DFT results

r2SCAN+rVV10 run on Lu2CI2 in R-3m finished: hole mass (in the ab plane) = 0.41 m_e, hole mass (along c) = 3.5 m_e
r2SCAN run on perovskite CaPbO3 finished: hole mass (along a) = 1.0 m_e, hole mass (along b) = 1.6 m_e, hole mass (along c) = 1.9 m_e
r2SCAN+rVV10 run on orthorhombic cesium scandium uranium selenide (CsScUSe5) in Cmcm finished: hole mass (along c) = 12 m_e, hole mass (along a) = 40 m_e
r2SCAN run on NaSr2ReN4 in P21/m finished: hole mass (along b) = 0.98 m_e, hole mass (at 9° from the normal to the ab plane) = 5.2 m_e, hole mass (at 9° from a) = 9.9 m_e